Computed values

With r2SCAN with HSE06's shift, we obtain for amorphous Si0.13Sb0.07Te0.8 (remark: a learned potential made the glass; this method failed a lab check: Tauc gap, between like materials) a theoretical Tauc gap of 0.725 eV.